At the r2SCAN level, Li2ClBr (I-42d) shows a cell volume V of 362.0 Å³ and a number of atoms in the cell of 16.

At the r2SCAN+U level, Mg2FeO4 (C2/c) shows a unit cell volume (28 atoms) of 295.1 Å³.